First-principles data

Co2FeIr6Zr3 (C2/m) | PBEsol (remark: not the ground state) | unit-cell volume: 347.1 Å³ | number of atoms in the cell: 24
Ge2K2Se5 (P21/c) | PBEsol | unit-cell volume (72 atoms): 2276 Å³
HfN6Nb2V3 (P312) | PBEsol | conventional cell volume: 117.5 Å³ | number of atoms in the cell: 12
Cd2N2Zr (P-3m1) | HSE06 | unit-cell volume: 73.84 Å³ | number of atoms in the cell: 5
Cd3Hg2SSe4 (Imm2) | r2SCAN | cell volume V (20 atoms): 567.6 Å³ | volume per atom: 28.38 Å³
Hg2SSe (P-4m2) | PET-OMAD-S (machine-learned potential) | cell volume: 108.1 Å³ | number of formula units Z: 1
Au2CuNb3Zn6 (Cmmm) | HSE06 | volume of the unit cell (24 atoms): 372.5 Å³
Cs2Te2Se (Cc) | PBEsol | unit cell volume (Z = 4): 797.8 Å³ | volume per atom: 39.89 Å³
Zr3Cu8P7 (R-3m) | r2SCAN | unit cell volume (hexagonal axes, Z = 3): 814.9 Å³
Sr3Ag2Zn (P2/m) | r²SCAN+D3(BJ) | unit cell volume (6 atoms): 171.8 Å³ | volume per atom: 28.64 Å³
IrNaS2 (P63/mmc) | r2SCAN | cell volume (Z = 2): 144.8 Å³
NiSnO3 (R3c) | r²SCAN+U | volume of the unit cell (hexagonal axes): 330.9 Å³ | number of formula units Z: 6
Al2Au2Zr (P4/nmm) | r2SCAN | cell volume (Z = 2): 181.3 Å³
Ca3MgO4 (P-43m) | HISS | cell volume V: 127.9 Å³ | number of formula units Z: 1
NbSn2V5 (P-4m2) | PBEsol | unit cell volume: 122.7 Å³ | number of formula units Z: 1 | volume per atom: 15.34 Å³
zircon-type scandium orthophosphate (I41/amd) | HSE06 | cell volume V: 251.8 Å³ | number of atoms in the cell: 24
half-Heusler LiZnAs (F-43m) | PET-MAD-S 1.6+D3(BJ) (machine-learned potential) | volume of the unit cell (12 atoms): 200.3 Å³
Rb3Sc2Se6Y (C2/m) | r²SCAN+rVV10 | unit cell volume: 675.4 Å³ | number of formula units Z: 2
Mo5O12 (Pbcn) | HSE06 | unit cell volume: 1210 Å³ | number of formula units Z: 4 | volume per atom: 17.80 Å³
Bi4HfZr (P2/m) | r²SCAN+rVV10 | volume of the conventional unit cell: 171.7 Å³ | number of formula units Z: 1
ClGdHI (P63mc) | r²SCAN+rVV10 | volume of the conventional unit cell: 187.8 Å³ | number of formula units Z: 2
InSn3 (I-42d) | HSE06 | cell volume: 437.2 Å³ | number of atoms in the cell: 16
FeCN3H6Se2 (P-1) | r²SCAN+rVV10 | unit-cell volume: 330.7 Å³ | number of formula units Z: 2 | volume per atom: 12.72 Å³
BrCl2F4IK4 (Amm2) | PBEsol | unit-cell volume: 565.5 Å³ | number of atoms in the cell: 24
Au5Ru3 (Cmmm) | r2SCAN | unit cell volume (16 atoms): 262.1 Å³
InGaO2 (R-3m) | PBEsol | volume of the conventional unit cell (hexagonal axes): 152.4 Å³ | number of formula units Z: 3 | volume per atom: 12.70 Å³
HfOSn (P3m1) | r²SCAN+rVV10 | cell volume (3 atoms): 61.30 Å³
Cu2Ge2SSe3 (Cmmm) | PET-OMat-S (machine-learned potential) | volume of the unit cell: 300.4 Å³ | number of atoms in the cell: 16 | volume per atom: 18.78 Å³
Ca5O6Sr (C2/m) | r²SCAN+rVV10 | unit cell volume: 341.0 Å³ | number of formula units Z: 2
BiSb3Se6 (Cm) | MACE-MPA-0+D3(BJ) (machine-learned potential) | unit cell volume: 534.8 Å³ | number of formula units Z: 2
Ba2HfO8Zr2 (C2/m) | PBEsol | unit cell volume (Z = 2): 420.9 Å³
LiO2Ti (I41/amd) | PBE | unit cell volume (16 atoms): 140.7 Å³ | volume per atom: 8.794 Å³